rhombohedral cesium zinc plutonium bromide CsZn2PuBr8 (R-3) by r2SCAN+rVV10 => electron density-of-states effective mass 16 m_0, effective density of states in the conduction band at 300 K 1.6e+21 cm^-3, ΔE to next CB (same spin) 0.00 eV, separation between Ec↑ and Ec↓ 1.64 eV, valence band DOS mass 16 m_0, effective density of states for holes at T = 300 K 1.7e+21 cm^-3
Ti2GeO6 (P42/mnm) by r2SCAN meta-GGA => computed lowest direct bandgap 1.77 eV
NaLa2InSe4 (P2/m) by r2SCAN+rVV10 => ΔEf -1.75 eV/atom
Sr4ZnGa3 (Imm2) by r2SCAN meta-GGA => C_abs/V of a small sphere in water (400–700 nm) 28 μm²/μm³, C_abs/V of a small sphere in water (700–1350 nm) 8.5 μm²/μm³
rhombohedral gallium aluminum phosphide Ga2Al5P7 (R3m) by r2SCAN meta-GGA => computed energy gap 1.75 eV
tetragonal Pt-Ag-Ga compound Pt2AgGa (P4/mmm), aluminum-for-gallium substitution (Al_Ga), substitution level 1/8 by r2SCAN+SOC => density of states within about 0.4 eV of the Fermi energy 0.246 states/eV per atom
tetragonal yttrium tantalum arsenide YTaAs (I4/mmm), biaxial ε∥ = +1.5%, (001) plane by DFT (PBEsol) => lowest zone-center optical phonon frequency (negative if imaginary) 118.0 cm⁻¹
Ta2Nb2SiC2 (R3m), R3m order with 43% unlike pairs by mTASK => density of states within about 0.4 eV of the Fermi energy 0.533 states/eV per atom
BaMg2NiIn (P4/mmm) by r2SCAN meta-GGA => minimum Ni–In interatomic distance 2.50 Å, minimum Mg–Ni interatomic distance 2.53 Å, minimum Ba–Mg interatomic distance 3.56 Å
monoclinic HgCdZn3SeTe4 (Pm), uniaxially strained by -1.5% along [010] by r2SCAN meta-GGA => ΔE vs. the undeformed cell 1.123 meV per atom, uniaxial stress (+ tensile, − compressive) -0.763 GPa
tetragonal tantalum vanadium oxide TaVO4 (I41md) by r2SCAN+U => percent change in lattice parameter a per 1% change in volume 0.35, relative change in cell parameter c (%) for a relative volume change of 1% 0.30
amorphous silicon yttrium oxynitride (Si0.9Y0.1O1.492N0.306) by r2SCAN meta-GGA (remark: a learned potential made the glass) => ΔE_form -2.606 eV/atom
tetragonal zinc hafnium nitride ZnHfN2 (I41/amd) by r2SCAN meta-GGA => computed energy gap 1.47 eV
tetragonal sodium scandium bismuth oxide Na2Sc2Bi2O (I4/mmm) by r2SCAN meta-GGA => atomic volume 23.4 Å³/atom
monoclinic zirconium titanium oxide Zr5Ti7O24 (Pc), native titanium interstitial (Ti_i), in the growth regime where the defect forms most readily by r2SCAN with HSE06 band edges => energy of defect formation with the Fermi level at the gap centre -3.38 eV
monoclinic Pd-Ag-Bi compound Pd4AgBi (C2/m) by r2SCAN meta-GGA (remark: metallic, and in good metals electrons carry most of the heat) => B/G 4.22, longitudinal sound velocity 3.89 km s⁻¹, shear sound velocity 1.65 km s⁻¹, average speed of sound 1.87 km s⁻¹, Debye temperature 217 K, minimum phonon thermal conductivity 0.61 W/(m K)
trigonal magnesium mercury sulfide MgHg4S5(11-20) slab (P3m1), outermost layer MgHg4S5, subsurface MgHg4S5 by r2SCAN+rVV10 => surface energy γ 0.37 J m-2
La3Ir2Si4 (C2/m) by r2SCAN meta-GGA => ΔEf -0.98 eV/atom
A15 SnTa3, iridium-for-tin substitution (Ir_Sn), substitution level 1/8 by optPBE-vdW (remark: doubtful: it includes the strain energy of another functional's geometry) => energy of substitution -1.38 eV
monoclinic NiP2S6 (C2) by HSE06 hybrid DFT => computed single-layer band gap 1.20 eV
tetragonal calcium lead sulfide Ca3PbS4 (I4/mmm), carriers: both by HSE06 with spin-orbit coupling where it matters => effective mass of electrons 0.18 m_0
tetragonal Cs-Yb-Cd-Bi compound Cs2YbCdBi2 (P-4m2) by r2SCAN + spin-orbit coupling => Eg (r2SCAN+SOC) 0.00 eV
tetragonal Pb2BaBrF5 (P4/nmm) by r2SCAN meta-GGA => effective mass of electrons 0.51 m_0
rhombohedral strontium bismuth aluminum oxide Sr2BiAlO6 (R-3) by r2SCAN meta-GGA (remark: no self-trapped carrier was found) => energy gain on self-trapping of an excess electron 0.00 eV
Tl2MnI2Br4 (C2/m) by r2SCAN+U+rVV10 => magnitude of the Mn spin magnetic moment with spin-orbit coupling 3.87 Bohr magnetons, magnitude of the I spin magnetic moment with spin-orbit coupling 0.24 Bohr magnetons, total ms (with SOC) 3.10 μB per formula unit
ErNiAl2 (Cmcm) by r2SCAN meta-GGA => ΔEf -0.69 eV/atom
orthorhombic HfGeSi (Fdd2) by r2SCAN+rVV10 => spin polarization of the current (negative for minority spin) 0.00 %, rms Fermi velocity 8.90 10⁵ m/s, lowest intraband plasma frequency over all polarization directions 5.72 eV, ρ0λ 12.9 10⁻¹⁶ Ω m², resistivity–mean free path product along the most favorable axis 10.9 10⁻¹⁶ Ω m², resistivity–mean free path product along the least favorable axis 14.8 10⁻¹⁶ Ω m²
triclinic strontium titanium oxide SrTi11O20 (P-1) by r2SCAN+U => total magnetic moment per atom 0.00 μ_B/atom
C15 Pt2Tm by r2SCANh => ΔEf -1.25 eV/atom
amorphous O-Ta (28.6 at.% Ta, balance O), cerium-for-tantalum substitution (Ce_Ta), site-averaged, EF at VBM, μ from fcc Ce and bcc Ta by r2SCAN meta-GGA (remark: the same calculation in HSE06 failed its lab check; a learned potential made the glass) => E_form for charge state 0 1.55 eV, E_form for charge state -1 1.91 eV, E_form for charge state -2 4.73 eV
AlCr4Se8 (F-43m) by r2SCAN meta-GGA => Al phonon band center 295 cm⁻¹, Cr phonon band center 198 cm⁻¹, Se phonon band center 148 cm⁻¹
Pm-3m PdCu3(100) on R-3c Al2O3(11-23) by r2SCAN+rVV10 (remark: this method failed a lab check: work of separation) => work of interfacial separation 1.66 J m-2